Calculated properties

1. TaPt2 (Immm, No. 71): r2SCAN volume of the unit cell (Z = 2) 94.74 Å³
2. SrSc2TiS6 (Cmcm, No. 63): r2SCAN unit-cell volume (Z = 4) 969.6 Å³, volume per atom 24.24 Å³
3. Ba2Ca3Al5Si5 (P-6m2, No. 187): r2SCAN unit cell volume 364.9 Å³, number of formula units Z 1
4. zinc metagermanate (P3_112, No. 151): r2SCAN volume of the unit cell 312.6 Å³, number of atoms in the cell 30
5. NaNbTe2 (R3m, No. 160): r2SCAN unit cell volume (hexagonal axes, 12 atoms) 305.9 Å³
6. PtNi2Si4 (R-3m, No. 166): PBEsol cell volume (hexagonal axes) 283.5 Å³, number of atoms in the cell 21
7. BeTaSi (P6_3/mmc, No. 194): LDA volume of the conventional unit cell 74.07 Å³, number of atoms in the cell 6
8. half-Heusler TiPtSn (F-43m): LDA cell volume V 229.2 Å³, number of atoms in the cell 12, volume per atom 19.10 Å³
9. Ti2CuAl (P4/mmm, No. 123): PBEsol cell volume V 58.57 Å³, number of atoms in the cell 4
10. SbGa4P3As2 (R3m, No. 160): PBEsol cell volume V (hexagonal axes) 689.6 Å³, number of formula units Z 3
11. Ba2Ni(PO4)2 (P21/c): r²SCAN+U volume of the conventional unit cell 757.1 Å³, number of formula units Z 4
12. Sc11Mg9Co4 (Cmmm): r2SCAN unit cell volume 997.9 Å³, number of formula units Z 2